Simulation summary

1. orthorhombic La5In2Te2 in Cmce: r²SCAN+rVV10 total m_s (with SOC) 2.75 μB per formula unit
2. tetragonal Hf5Bi4 in I4/m: r²SCAN+rVV10 total m_s (with SOC) 1.85 μB per formula unit
3. monoclinic Rb2HgNp3O12 in C2/m: r²SCAN total m_s (with SOC) 0.95 μB per formula unit
4. monoclinic La2CuSn3 in Cm: r²SCAN total m_s (with SOC) 0.20 μB per formula unit
5. La4Sn2N in P21/m: r²SCAN total m_s (with SOC) 0.84 μB per formula unit
6. rhombohedral Fr3Be2F8 in R-3m: r²SCAN total m_s (with SOC) 0.90 μB per formula unit
7. monoclinic Y2Sc4Au3C3 in C2/c: r²SCAN total m_s (with SOC) 1.37 μB per formula unit
8. tetragonal MgHf2Ni9 in P4/mmm: r²SCAN total m_s (with SOC) 1.30 μB per formula unit